Computed values

Q: What does HSE06 hybrid DFT give for an interstitial bromine atom in non-crystalline Hf₀.₃₃₃₃O₀.₆₆₆₇ (remark: this method failed its lab check; a learned potential made the glass)?
A: The σ[ε(+1/0)] over sites, level referenced to the VBM is 0.27 eV, the σ[ε(0/-1)] over sites, level referenced to the VBM is 0.44 eV and the σ[ε(+1/-1)] over sites, level referenced to the VBM is 0.25 eV.

Task: estimate the HSE06 hybrid DFT result for interstitial Na in amorphous ZrO2 (remark: this method failed its lab check; a learned potential made the glass; the carrier often lies away from the defect).
Answer: σ[ε(+1/0)] over sites, level referenced to the VBM 0.19 eV

Q: What does HSE06 hybrid DFT give for tellurium replacing aluminum in non-crystalline Al₀.₅N₀.₅ (remark: this method failed its lab check in oxides; a learned potential made the glass)?
A: The σ[ε(+2/+1)] over sites, level referenced to the VBM is 0.31 eV and the σ[ε(+1/0)] over sites, level referenced to the VBM is 0.42 eV.

Task: estimate the HSE06 hybrid DFT result for electrons trapped by the film itself in non-crystalline Ga₀.₄O₀.₆ (remark: this method failed its lab check; a learned potential made the glass; often metastable).
Answer: σ[ε(0/-2)] over sites, level referenced to the VBM 0.29 eV

Q: What does HSE06 hybrid DFT give for an interstitial cobalt atom in non-crystalline Al₀.₂₅Hf₀.₁₂₅O₀.₆₂₅ (remark: this method failed its lab check; a learned potential made the glass; often metastable)?
A: The σ[ε(+4/+3)] over sites, level referenced to the VBM is 0.29 eV.

Q: What does HSE06 hybrid DFT give for gallium replacing silicon in non-crystalline Hf₀.₁₆₆₇Si₀.₁₆₆₇O₀.₆₆₆₇ (remark: this method failed its lab check; a learned potential made the glass)?
A: The σ[ε(0/-1)] over sites, level referenced to the VBM is 0.32 eV and the σ[ε(-1/-3)] over sites, level referenced to the VBM is 0.48 eV.